Calculated properties

compound  symmetry  theory  remark  result
Pb$_2$AuO$_2$I  R$\bar{3}$m  r2SCAN meta-GGA  -  unit cell volume (hexagonal axes, Z = 3) 447.5 Å³
Fe2AlSi  P4/mmm  r2SCAN meta-GGA  -  unit cell volume (4 atoms) 43.06 Å³
Sr2ZnHgO4  P2/m  HSE06 hybrid DFT  -  cell volume 159.0 Å³; number of atoms in the cell 8
Y3As2Te  P-3m1  r2SCAN+rVV10  -  unit-cell volume 155.5 Å³; number of atoms in the cell 6
Eu$_2$Cu(SO$_4$)$_2$(TeO$_3$)$_2$  P$\bar{1}$  r2SCAN meta-GGA  -  cell volume (21 atoms) 289.0 Å³; volume per atom 13.76 Å³
Zr$_2$Be$_3$Si  P$\bar{6}$m2  r2SCAN meta-GGA  -  volume of the conventional unit cell (6 atoms) 83.88 Å³
CdMg$_3$Sn$_2$O$_8$  Imm2  DFT (PBEsol)  -  unit cell volume 341.5 Å³; number of formula units Z 2
La3Zn2Sb3O14  R-3m  r2SCAN meta-GGA  -  volume of the conventional unit cell (hexagonal axes) 866.6 Å³; number of formula units Z 3; volume per atom 13.13 Å³
Li$_3$La$_3$Sb$_4$  I$\bar{4}$3d  r2SCAN+rVV10  -  conventional cell volume (Z = 4) 1006 Å³; volume per atom 25.16 Å³
Fe$_2$Pt$_3$MnNi$_2$  Pmm2  DFT (PBEsol)  not the ground state  cell volume V 102.7 Å³; number of atoms in the cell 8; volume per atom 12.84 Å³
ordered Zn$_{0.25}$Mg$_{0.75}$Se$_{0.25}$Te$_{0.75}$  Pmm2  r2SCAN+D4  -  cell volume 241.9 Å³; number of atoms in the cell 8
Sc$_4$IrCu$_2$Ga  R$\bar{3}$m  r2SCAN meta-GGA  -  conventional cell volume (hexagonal axes) 415.4 Å³; number of atoms in the cell 24
Mo2Zn  P-3m1  r2SCAN+D3(BJ)  -  unit cell volume (Z = 1) 44.64 Å³; volume per atom 14.88 Å³
V$_6$GaSb  Pm$\bar{3}$  DFT (PBEsol)  -  volume of the unit cell 111.0 Å³; number of formula units Z 1; volume per atom 13.88 Å³
Y$_2$Cu$_3$AlGa  Cm  HSE06 hybrid DFT  -  unit cell volume (14 atoms) 258.3 Å³; volume per atom 18.45 Å³
WSi  Pnma  r2SCAN meta-GGA  -  unit cell volume (Z = 4) 120.0 Å³; volume per atom 15.00 Å³
ScMgZr$_2$  P4/mmm  r2SCAN meta-GGA  -  cell volume 92.12 Å³; number of formula units Z 1
Co$_2$Ni$_2$H  P$\bar{3}$m1  r2SCAN meta-GGA  -  cell volume V (Z = 1) 44.60 Å³
HfNbGe$_2$  Imm2  DFT-LDA  -  cell volume V (8 atoms) 146.9 Å³
Sr-åkermanite (Sr$_2$MgSi$_2$O$_7$)  P$\bar{4}$2$_1$m  r2SCANh  -  volume of the conventional unit cell 329.8 Å³; number of formula units Z 2
HfZr  P-6m2  DFT (PBE)  -  volume of the conventional unit cell 45.91 Å³; number of formula units Z 1
Co$_3$ZnF$_8$  P2/m  PET-OMat-S (machine-learned potential)  -  cell volume V 145.6 Å³; number of formula units Z 1
PSF$_3$  Pmn2$_1$  rev-vdW-DF2  -  cell volume 190.6 Å³; number of formula units Z 2; volume per atom 19.06 Å³
InSbS3Se  P1  PET-OMat-S (machine-learned potential)  -  unit cell volume (Z = 1) 190.6 Å³; volume per atom 31.77 Å³